At the r2SCAN level, Ni2Pd6Cu3 in P-1, no. 2 shows a V_zz at the Ni nucleus of 0.89 ×10²¹ V/m², a η_Q(Ni) of 0.33, a Ni NQCC (absolute value) of 3.50 MHz and a highest ν_NQR(Ni) of 1.78 MHz. According to r2SCAN, Sr2ZnReO6 in I4/m has a N(E_F) with SOC of 0.24 per eV per atom. At the r2SCAN level, Fe19GaN5 in P4/m shows a saturation magnetization of 2.15 T and a spin polarisation P(E_F) of -67 %. At the r²SCANh level, MnInF3 in P213 shows a calculated energy gap of 3.63 eV.